ScHf₂Rh₂ (space group Cmcm, No. 63); DFT-r2SCAN; nearest neighbours (Hf–Rh) 2.73 Å; nearest neighbours (Sc–Rh) 2.84 Å
FeCoAs (space group P6̄2m, No. 189); DFT-r2SCAN; elastic constant (C11) 261 GPa; elastic constant (C12) 112 GPa; elastic constant (C13) 111 GPa; elastic constant (C33) 255 GPa; elastic constant (C44) 74.1 GPa
V₂InN (space group P6₃/mmc, No. 194); rev-vdW-DF2; calculated band gap 0.0 eV
amorphous Si72Zr21Al7 oxynitride with 72% N; r2SCAN+rVV10 (remark: a learned potential made the glass; this method failed its lab check; its conductivities tend to be low); Allen-Feldman thermal conductivity (600 K) 1.31 W/(m K)
Li₂Cr₂B₄O₉(OH)₃ (space group P1, No. 1); r2SCANh; energy of formation -2.2 eV/atom
Y3PtAl5 (space group P-62m); DFT-r2SCAN (remark: metallic, and in good metals electrons carry most of the heat); bulk over shear modulus 1.36; longitudinal sound speed 5.84 km/s; transverse sound speed 3.55 km/s; mean sound speed 3.92 km/s; Debye temperature 426 K; minimum lattice thermal conductivity 0.96 W/(m K)
Ca₂SnS₄ (space group Ama2, No. 40); r2SCAN+rVV10; mean electron mass 0.83 m_e
V₀.₁₂₅Pb₀.₈₇₅O (space group P4/nmm, No. 129), randomly substituted solid solution; r2SCAN+rVV10; mixing energy 16.3 meV/atom; interaction parameter 0.299 eV per shared site; density 8.79 g/cm³; volume above Vegard's law 2.3 %
CoSc₂O₄ (space group Fd3̄m, No. 227); r2SCAN+U; quadrupole coupling size (Sc) 5.10 MHz; highest NQR line (Sc) 1.09 MHz; field gradient Vzz (O) 3.61 ×10²¹ V/m²; field gradient's asymmetry (O) 0.00; quadrupole coupling size (O) 2.23 MHz; highest NQR line (O) 0.670 MHz
high-pressure orthorhombic iron tetraphosphide; DFT-HSE06; calculated least direct gap 2.18 eV; calculated band gap with spin-orbit coupling 1.83 eV; vs experimental value: FeP4 (monoclinic, P21/c): band gap = 0.32 eV (300 K, thermal gap, twice the resistivity activation energy, resistivity vs temperature)
monoclinic aluminum niobate; DFT-r2SCAN; depth of the self-trapped electron's level 1.20 eV; electron self-trapping energy 0.38 eV; depth of the level of an electron self-trapped on Nb 1.20 eV
crystalline Ni₃Ru gate electrode on a-Al₂O₃, interfacial oxygen 4.5 nm⁻²; r2SCAN with HSE06 band edges (remark: a learned potential made the glass; doubtful); hole barrier 2.745 eV
InB₃P₃As (space group Cm, No. 8), under biaxial strain of +1% in the (001) plane; r2SCAN-L; calculated band gap 0.2 eV
SrAu2Ga2 (space group I4/mmm); DFT-r2SCAN; nearest neighbours (Ga–Ga) 2.58 Å; nearest neighbours (Au–Ga) 2.62 Å; nearest neighbours (Sr–Au) 3.44 Å
Co₂GaO₆ (space group P4₂/mnm, No. 136); DFT-r2SCAN; energy of formation -1.2 eV/atom
ZnV₃O₇ (space group Pnma, No. 62); r2SCAN+U; electron mass (along b) 4.1 m_e; electron mass (along c) 4.3 m_e; electron mass (along a) 13 m_e
Y₂Ni₃RuGa₄ (space group P4̄m2, No. 115); DFT-r2SCAN; colour CIELAB (L*) 80; colour CIELAB (a*) -1; colour CIELAB (b*) 8; colour CIELAB (C*) 8
W2N3 (space group Cm); DFT-r2SCAN; elastic constant (C44) 172 GPa; elastic constant (C55) 181 GPa; elastic constant (C66) 208 GPa; elastic constant (C15) 8.3 GPa; elastic constant (C25) -1.0 GPa; elastic constant (C35) 2.9 GPa
Bi₁₆O₂₅ (space group I4̄2m, No. 121); r2SCAN+rVV10; density 9.35 g/cm³; energy above competing phases 47 meV/atom; cohesive energy 4.01 eV/atom
BaSnOTe (space group Pnma, No. 62); r2SCAN+rVV10; highest phonon frequency 578 cm-1; mean phonon frequency 157 cm-1; Debye temperature of the mean phonon frequency 300 K; widest phonon gap 212 cm-1; zero point energy 29.1 meV/atom; isochoric specific heat at 298 K 0.232 J/(g K)
zinc metagermanate ilmenite; r2SCAN with independent particles and HSE06's gap, where absorption reaches 1 per μm (remark: by direct transitions alone, 0.35 eV above the indirect gap); photon energy at which absorption reaches 1 per μm 4.80 eV
AuBi₃O₆ (space group P2/m, No. 10); mBJ (remark: doubtful); hole mass (harmonic mean over directions) 1.700 m_e
Ga4Te2SeS, neutral Ga vacancy (site 5 of 8) in a sheet, 32-atom cell; r2SCAN+D3(BJ); net spin moment of the cell 1 μB; largest spin moment on one atom 0.271 μB
Pt₃GeSe₅ (space group R3̄m, No. 166); r2SCAN+rVV10; energy of formation -0.4 eV/atom